Compound & Symmetry & Method & 4p-projected electron count per Br site in the occupied bands & Occupied Br 4p band center relative to the valence band maximum [eV] \\
\hline
C16H12BrN & C2 & r²SCAN+rVV10 & 5.0 & -2.07 \\